SbBrCl₂ in Pnma / HSE06+D3 / volume of the unit cell (16 atoms) 468.6 Å³
MgS in P6₃mc / PBEsol / conventional cell volume (Z = 16) 720.8 Å³ / volume per atom 22.52 Å³
NaAgZnSnS4 in I-4 / PET-OMAD-S (machine-learned potential) / conventional cell volume 372.1 Å³ / number of atoms in the cell 16
rock-salt GeSe in Fm-3m / LDA / volume of the conventional unit cell (8 atoms) 167.9 Å³ / volume per atom 20.99 Å³
Cs4MnSbCl12 in P4/mmm / r2SCAN+U+rVV10 / unit cell volume 534.1 Å³ / number of atoms in the cell 18 / volume per atom 29.67 Å³
ZrSrP₂O₈ in C2/m / MACE-MPA-0 (machine-learned potential) / volume of the conventional unit cell 352.6 Å³ / number of atoms in the cell 24
RhNi₂CoLa₈ in P2/m / r2SCAN / volume of the unit cell 369.2 Å³ / number of formula units Z 1
Re₂BaO₈ in C2/m / r2SCAN / unit-cell volume (22 atoms) 385.9 Å³ / volume per atom 17.54 Å³
Al₄PAs₃ in Amm2 / PBEsol / volume of the conventional unit cell 356.5 Å³ / number of atoms in the cell 16
C3H12AlN in R3m / HSE06+D3 / unit cell volume (hexagonal axes, 51 atoms) 477.1 Å³
Cd₄ZnS₂Se₃ in Imm2 / PBEsol / unit cell volume 509.7 Å³ / number of atoms in the cell 20 / volume per atom 25.49 Å³
Pd₃Mo₂ in Cmcm / r2SCAN / unit cell volume (Z = 4) 299.9 Å³